DFT results

(121) tetragonal Co-Pt compound Co4Pt surface in I4/m, no. 87, Co4Pt termination above Co4Pt by DFT-r2SCAN -> site-projected magnetic moment of the outermost Co atoms 2.08 μ_B, site-projected magnetic moment of the outermost Pt atoms 0.40 μ_B